hybrid DFT (HSE06) gives Pb2HgO2(SO4) (space group C2) a computed energy band gap of 3.88 eV.

DFT (r2SCAN) gives chromium gallium carbide (space group P6₃/mmc, No. 194) (at a temperature of 300 K) a wavenumber below which vibrational modes carry 50% of the heat current of 109 cm-1 and a wavenumber below which vibrational modes carry 90% of the heat current of 217 cm-1.

DFT (r2SCAN) gives V4GaC2 (space group Cmcm) a ΔE_f of -0.53 eV atom⁻¹.

OFR2 gives IrRhZnAl (space group F-43m, No. 216) a ΔE_f of -0.70 eV atom⁻¹.

Experimentally, RuSe2 (Pa-3) has a = 5.933 Å (pyrite). AM05 predicts that ruthenium diselenide (space group Pa-3, No. 205) has an a-axis lattice constant of 5.910 Å.

r2SCAN+rVV10 gives C₁₀H₁₀Cl₂Cr₂N₂O₆ (space group P2₁/c, No. 14) a Cr quadrupolar coupling constant C_Q (absolute value) of 26.6 MHz, a highest nuclear quadrupole resonance frequency of chromium of 13.3 MHz, a zz component of the Cl electric-field-gradient tensor in its principal axis system of 15.0 ×10²¹ V/m², a Cl-site field-gradient asymmetry parameter of 0.08, a Cl quadrupolar coupling constant C_Q (absolute value) of 29.6 MHz and a highest nuclear quadrupole resonance frequency of chlorine of 14.8 MHz.

DFT (r2SCAN) gives CeRhSi₂ (space group Cmcm, No. 63) an unscreened plasma frequency of 2.82 eV, a square root of the mean-square Fermi velocity of 2.56 ×10⁵ m/s, a resistivity–mean free path product (ρλ) of 19.0 ×10⁻¹⁶ Ω m², a minimum unscreened plasma frequency of 1.58 eV, a plasma frequency along the direction where it is highest of 3.40 eV and a best-axis ρλ of 13.9 ×10⁻¹⁶ Ω m².

DFT (r2SCAN) gives Ti₄GaC₂Bi (space group P-6m2, No. 187) a zz component of the Ga electric-field-gradient tensor in its principal axis system of -16.8 ×10²¹ V/m², a Ga-site field-gradient asymmetry parameter of 0.00, a Ga quadrupolar coupling constant C_Q (absolute value) of 69.6 MHz, a highest nuclear quadrupole resonance frequency of gallium of 34.8 MHz, a zz component of the C electric-field-gradient tensor in its principal axis system of 0.22 ×10²¹ V/m² and a C-site field-gradient asymmetry parameter of 0.00.

r2SCAN+rVV10 gives Sr₂AlSiP (space group P2₁/m, No. 11) an average volume of strontium atoms by Bader partitioning of 21.1 Å3, an average volume of aluminum atoms by Bader partitioning of 12.6 Å3, an average volume of silicon atoms by Bader partitioning of 48.5 Å3 and an average volume of phosphorus atoms by Bader partitioning of 37.7 Å3.

r2SCAN+rVV10 gives ordered SnI₁.₇₅Br₀.₂₅ (space group P3m1, No. 156) an in-plane (ab) electron effective mass of 0.35 m_e.

DFT (r2SCAN) predicts that MoPt2GeSi2 (space group Pmc21) has a molybdenum 4d density of states at the Fermi energy per eV per molybdenum atom of 0.46, a platinum 5d density of states at the Fermi energy per eV per platinum atom of 0.12, a germanium 4s density of states at the Fermi energy per eV per germanium atom of 0.014, a germanium 4p density of states at the Fermi energy per eV per germanium atom of 0.10 and a silicon 3p density of states at the Fermi energy per eV per silicon atom of 0.12.

DFT-PBEsol gives TiMo₃ (space group P4/mmm, No. 123) a volume of 15.2 Å³ per atom.

r2SCAN with HSE06 band edges gives the interface between NbPt₂ and silicon(001) (remark: this method failed its lab check) an electron injection barrier of 0.71 eV and a hole injection barrier of 0.41 eV.

the study of a defect (r2SCAN, against HSE06's band edges) gives interstitial Cu in Sr6CaSn(BO3)6 (space group R-3) a defect formation energy for a midgap Fermi level, minimized over the allowed atomic chemical potentials of 2.63 eV and a Cu_i formation energy (E_F at midgap, elemental Cu reference) of 2.63 eV.

DFT (r2SCAN) predicts that WAl₅ (space group R-3c, No. 167) has a wavelength of the reflectance dip of 430 nm and a R at the reflectance dip of 52 %.

r2SCAN+rVV10 predicts that Bi(0001) on Ti-ended Ti3SiC2(0001) (312 MAX structure) has a work of separation (WoS) of 1.84 J m-2, a work of adhesion (capped at twice the metal surface energy) of 0.622 J m-2, a wetting angle of 0 ° and an equilibrium interfacial distance d_0 of 2.43 Å.

DFT (r2SCAN) predicts that Y₄Rh₇P₆ (space group Im-3m, No. 229) has an interband ε_2 at 3 eV of 9.2 and an interband ε_2 at 5 eV of 8.6.

r2SCAN+rVV10 predicts that non-crystalline C-Si-N-H (17 at.% Si, 11 at.% N and 7 at.% H, balance C, 2.891 g/cm3) (remark: a learned potential made the glass; the alloy has partly unmixed) has a Cahill–Pohl κ_min at 300 K of 1.8 W/(m·K), a Cahill-Pohl minimum thermal conductivity at high temperature of 3.6 W/(m·K), a longitudinal sound velocity v_l of 12.0 km/s and a transverse elastic wave velocity of 7.03 km/s.

r2SCAN+rVV10 gives BiNi₂InO₆ (space group R3, No. 146) an equilibrium crystal shape (ECS) elongation of 1, an ECS flatness of 1.03, a proportion of the equilibrium particle surface occupied by the dominant facet type of 42 %, an average surface energy γ_avg of the Wulff particle of 1.313 J m-2, a nanoparticle formation energy (size 5 nm) of -1.212 eV atom⁻¹ and a particle sphericity from the Wulff construction of 0.93.

PBE0 gives Sc at the Hf position neighboring Y at the Zr position in ordered Hf₀.₅Zr₀.₅O₂ (space group Pc, No. 7) (alloy with ordered site occupancy) (remark: the host may rearrange around Sc_Hf–Y_Zr(+2); the host may rearrange around Sc_Hf(+1); the host may rearrange around Y_Zr(+1)) an E_bind for Sc_Hf⁺¹ + Y_Zr⁺¹ → (Sc_Hf-Y_Zr)⁺² (isolated defects minus complex) of 0.91 eV.

r2SCAN+rVV10 gives non-crystalline Sb₀.₃Te₀.₃₈Se₀.₃₂ (remark: a learned potential made the glass) a density of 5.53 g/cm^3.

DFT (r2SCAN) predicts that full-Heusler Fe₂TaAl (space group Fm-3m, No. 225) (at a temperature of 600 K) has a wavenumber below which vibrational modes carry 50% of the heat current of 78 cm-1 and a wavenumber below which vibrational modes carry 90% of the heat current of 247 cm-1.

DFT (r2SCAN) predicts that CaAg₂Se₂ (space group P-3m1, No. 164) has a computed energy band gap of 1.03 eV.

DFT (r2SCAN) gives SrCaMgIn (space group F-43m, No. 216) a ΔE_f of -0.34 eV atom⁻¹.

DFT (r2SCAN) gives Y3CoAu (space group C2/m) a computed energy gap including spin-orbit interaction of 0.00 eV.

r2SCAN+rVV10 gives Y₇OsBr₁₂ (space group R-3, No. 148) an unscreened plasma frequency of 0.72 eV, a square root of the mean-square Fermi velocity of 1.93 ×10⁵ m/s, a resistivity–mean free path product (ρλ) of 186 ×10⁻¹⁶ Ω m², a minimum unscreened plasma frequency of 0.58 eV, a plasma frequency along the direction where it is highest of 0.78 eV and a best-axis ρλ of 160 ×10⁻¹⁶ Ω m².

DFT (r2SCAN) predicts that La₁₂In₃Sn (space group P4/mmm, No. 123) has a per-atom electron population of the occupied La(5d) states of 2.3, a DOS-weighted average of E − E_F over occupied La 5d states of -1.09 eV, a per-atom electron population of the occupied La(4f) states of 0.1, a DOS-weighted average of E − E_F over occupied La 4f states of -0.78 eV, a per-atom electron population of the occupied In(5s) states of 1.2 and a DOS-weighted average of E − E_F over occupied In 5s states of -5.15 eV.

r2SCAN with HSE06 band edges gives In vacancy in In4Sn3O12 (space group P1) (site 1a at 0 0 0, in the growth that favours it most) a formation energy at the VBM for charge state +2 of 2.25 eV, a formation energy at the VBM for charge state +1 of 3.39 eV, a formation energy at the VBM for charge state 0 of 5.09 eV and a formation energy at the VBM for charge state -3 of 10.97 eV.

DFT (r2SCAN) gives NbMn2P12 (space group C2/c) a distance between the nearest manganese and phosphorus atoms of 2.19 Å, a closest P–P contact distance of 2.19 Å and a distance between the nearest niobium and phosphorus atoms of 2.57 Å.

DFT-PBEsol gives CoPd₅ (space group Amm2, No. 38) a density of 11.62 g/cm^3, an average nearest-neighbor distance ⟨d_NN⟩ of 2.650 Å, an a-axis lattice constant of 4.442 Å, a cell parameter along the b axis of 2.717 Å, a cell length c of 14.00 Å and a mean distance d_avg of the 12 nearest atoms from the Pd site of 2.717 Å.

DFT (r2SCAN) predicts that AgGaC₄N₄ (space group P-43m, No. 215) has a lowest zone-center optical phonon frequency (negative if imaginary) of 28.59 cm-1, a ⟨ε_∞⟩ of 2.242, a direction-averaged n(0) of 1.498 and a n_e − n_o of 0.000.

r2SCAN+U+rVV10 gives MnSnI₄ (space group C2/m, No. 12) an electron effective mass along the c axis of 0.33 m_e, a b-axis electron effective mass of 0.37 m_e and an electron effective mass perpendicular to the bc plane of 18 m_e.